Formula & Symmetry & Functional & Direct-transition absorption onset at α = 1 × 10⁴ cm⁻¹ [eV] & Calculated absorption onset energy minus bandgap [eV] & Direct-transition absorption onset at α = 10 × 10⁴ cm⁻¹ [eV] & Optical absorption coefficient for vertical transitions at a wavelength of 589 nm [per μm] & η_max of an ideal 0.5 μm thick solar cell (direct transitions only) [%] \\
\hline
EuBrCl & Pnma & r2SCAN+rVV10 shifted to the HSE06 gap & 3.39 & 0.13 & 4.44 & 0.00 & 1.7 \\